{"compound": "CSn3", "space_group": "#156", "method": "r2SCAN meta-GGA", "volume of the unit cell (Z = 3) [Å³]": 281.4}
{"compound": "As2CsO8Ta", "space_group": "#12", "method": "r2SCAN+rVV10", "unit cell volume [Å³]": 412.5, "number of atoms in the cell": 24, "volume per atom [Å³]": 17.19}
{"compound": "La2NpO6", "space_group": "C2/m", "method": "r2SCAN+U", "conventional cell volume [Å³]": 259.6, "number of formula units Z": 2}
{"compound": "In2Tl", "space_group": "#191", "method": "GGA-PBEsol", "cell volume [Å³]": 81.19, "number of formula units Z": 1}
{"compound": "CN2NbTa2", "space_group": "#187", "method": "r2SCAN meta-GGA", "conventional cell volume [Å³]": 66.06, "number of formula units Z": 1}
{"compound": "Zn2CdHgTeSe3", "space_group": "Cm", "method": "Stillinger-Weber (force field)", "conventional cell volume [Å³]": 426.6, "number of formula units Z": 2}
{"compound": "Lu2Ge2O5", "space_group": "P-3m1", "method": "rev-vdW-DF2", "unit-cell volume (Z = 1) [Å³]": 128.6}
{"compound": "In2GaAlS6", "space_group": "Cm", "method": "GGA-PBEsol", "unit cell volume [Å³]": 416.5, "number of formula units Z": 2}
{"compound": "BiCs2I6In", "space_group": "#225", "method": "r2SCAN meta-GGA", "unit-cell volume [Å³]": 1989, "number of formula units Z": 4}
{"compound": "LaBe2", "space_group": "P6/mmm", "method": "r2SCAN+rVV10", "unit cell volume [Å³]": 59.31, "number of atoms in the cell": 3, "volume per atom [Å³]": 19.77}
{"compound": "ordered Ge0.25Si0.75O2", "space_group": "#10", "method": "GGA-PBE", "conventional cell volume [Å³]": 101.4, "number of atoms in the cell": 12, "volume per atom [Å³]": 8.453}
{"compound": "CrN2Nb", "space_group": "#156", "method": "r2SCAN meta-GGA", "unit cell volume (4 atoms) [Å³]": 47.74}